Calculated properties

When Na3BiPu2Te6 [C2/m] is calculated with r2SCAN+rVV10, the Vzz at the Bi nucleus is -8.56 ×10²¹ V/m², the ηQ(Bi) is 0.23, the Bi NQCC (absolute value) is 87.4 MHz and the Bi NQR frequency ν_NQR (highest line) is 14.5 MHz. We ran r2SCAN+rVV10 with HSE06 band edges on a monoclinic HfZrO4(001) [ferroelectric hafnia (100)]/orthorhombic Ca2Ge(001) heterostructure and found that its VBO (HfZrO4 relative to Ca2Ge) is -4.88 eV and its CBO (HfZrO4 relative to Ca2Ge) is 0.15 eV. We ran r²SCAN on orthorhombic GdPd [#63] and found that its distance between nearest palladium atoms is 2.91 Å and its Gd–Pd nearest-neighbor distance is 2.95 Å. When a neutral Sn vacancy defect (site 5 of 7) in monoclinic Sn7Si9 [#8] (calculated in a cell of 48 atoms) is calculated with r²SCAN (remark: doubtful: a label or description may not fit the structure that was computed), the average nearest-neighbor outward relaxation at the defect site is -0.608 Å. We ran r2SCAN with the coupling to phonons on Cu5AgBe4 [P4/m] (spin-orbit: if heavy) and found that its electronic heat capacity coefficient calculated with r2SCAN, after any correction for spin-orbit interaction is 8.29 mJ/(mol K²). When ZrTi3 [Cmcm] is calculated with r²SCAN, the mean net atomic charge of Zr from Bader analysis is -0.47 e and the mean net atomic charge of Ti from Bader analysis is 0.16 e. We ran r²SCAN on Ga5Al7O16 [P63/mmc] and found that its bulk modulus B is 158 GPa. When Sr2Cu3AuAs4 [P-4m2] is calculated with r²SCAN, the mean net atomic charge of Sr from Bader analysis is 1.43 e, the mean net atomic charge of Cu from Bader analysis is 0.09 e, the mean net atomic charge of Au from Bader analysis is -0.50 e and the mean net atomic charge of As from Bader analysis is -0.66 e. We ran r²SCAN on VPbO2 [R-3m] and found that its min. optical phonon freq. at Γ (imag. as negative) is 35.15 cm⁻¹. When a (0001)-oriented surface of trigonal WSeS [#164] (Se termination above W) is calculated with r2SCAN+rVV10, the computed energy gap at the surface is 0.98 eV. We ran r²SCAN on tetragonal Pd5AgS [#123] and found that its bulk modulus B is 155 GPa. When cubic FrAu [#225] is calculated with DD-RSH-CAM with spin-orbit coupling, the computed band-gap energy is 2.54 eV.